First-principles data

yttrium nickel copper silicide (Y$_{2}$Ni$_{3}$CuSi$_{4}$) (P-4m2) | r2SCAN | energy above the convex hull 3 meV per atom | cohesive energy per atom 5.29 eV atom⁻¹ | D(E$_{F}$) 0.35 per eV per atom | γ$_{band}$ 8.4 mJ/(mol K²) | theoretical density 5.92 g/cm³
Y$_{2}$FeSbO$_{7}$ (Imma) | r²SCAN+U | phonon entropy S$_{ph}$(50 K) 11 J/(mol K) | phonon entropy S$_{ph}$(100 K) 48 J/(mol K) | phonon entropy S$_{ph}$(200 K) 135 J/(mol K) | phonon entropy S$_{ph}$(298 K) 211 J/(mol K) | phonon entropy S$_{ph}$(600 K) 376 J/(mol K) | phonon entropy S$_{ph}$(1000 K) 510 J/(mol K)
niobium iron boride (Nb$_{2}$FeB$_{2}$) (P4/mbm) | r2SCAN | energy above the convex hull 19 meV per atom | cohesive energy per atom 6.64 eV atom⁻¹ | D(E$_{F}$) 0.32 per eV per atom | γ$_{band}$ 3.80 mJ/(mol K²) | theoretical density 7.65 g/cm³
nickel(II) telluride (NiTe) (Cmcm) | PBEsol+DMFT | Sommerfeld coefficient 3.364 mJ/(mol K²)
B2 ScRh | PBEsol (remark: doubtful: differences from other cells or methods may come from unequal k-meshes, smearings or other settings) | average linear thermal expansion coefficient at room temperature 8.546 ×10⁻⁶ K⁻¹ | mean Gruneisen parameter ⟨γ⟩ (300 K) 1.665 | C$_{p}$ at room temperature 47.24 J/(mol K) | S(298.15 K) 62.38 J/(mol K)
molybdenum zinc nitride (Mo$_{3}$Zn$_{2}$N) (P4$_{1}$32) | r2SCAN | C$_{p}$(300 K) 136.8 J/(mol K) | mass-specific heat capacity at room temperature 0.316 J g⁻¹ K⁻¹ | molar electronic heat capacity C$_{e}$ 2.4 J/(mol K)
V-Mo compound V$_{5}$Mo$_{3}$ (Cmmm) | r2SCAN | energy above the convex hull 24 meV per atom | cohesive energy per atom 5.12 eV atom⁻¹ | D(E$_{F}$) 1.05 per eV per atom | γ$_{band}$ 19.68 mJ/(mol K²) | theoretical density 7.99 g/cm³
Ca2LaSc (P4mm) | r2SCAN | energy above the convex hull 94 meV per atom | cohesive energy per atom 2.94 eV atom⁻¹ | D(E$_{F}$) 0.87 per eV per atom | γ$_{band}$ 8.20 mJ/(mol K²) | theoretical density 2.98 g/cm³
Co4Si (I4/m) | PBEsol+DMFT | Sommerfeld coefficient 28.360 mJ/(mol K²)
Sc-Ru compound ScRu$_{2}$ (P6$_{3}$/mmc) | r2SCAN | energy above the convex hull 0.0 meV per atom | cohesive energy per atom 5.94 eV atom⁻¹ | D(E$_{F}$) 1.01 per eV per atom | γ$_{band}$ 7.14 mJ/(mol K²) | theoretical density 8.48 g/cm³
Sr3Pd4Si2 (C2/m) | r2SCAN | energy above the convex hull 34 meV per atom | cohesive energy per atom 4.19 eV atom⁻¹ | D(E$_{F}$) 0.49 per eV per atom | γ$_{band}$ 10.35 mJ/(mol K²) | theoretical density 5.95 g/cm³
zinc gallate (ZnGa2O4) (Imma) | r2SCAN | phonon entropy S$_{ph}$(50 K) 4.9 J/(mol K) | phonon entropy S$_{ph}$(100 K) 25.2 J/(mol K) | phonon entropy S$_{ph}$(200 K) 77.0 J/(mol K) | phonon entropy S$_{ph}$(298 K) 124.6 J/(mol K) | phonon entropy S$_{ph}$(600 K) 229.6 J/(mol K) | phonon entropy S$_{ph}$(1000 K) 314.3 J/(mol K)